First-principles data

Crystal  Space group  System  Functional  Surface energy γ [J/m^2]
As3Ge2Hg2P (001) surface  #5  -  DFT-r2SCAN  0.5
BPdPt2 (100) surface  #63  6.7 Å thin film  DFT-PBEsol  1.8
P2RbS7V (10-1) surface  #5  P-terminated, with S beneath  r2SCAN+rVV10  0.5
BMn3Si (10-13) surface  #187  -  DFT-r2SCAN  1.9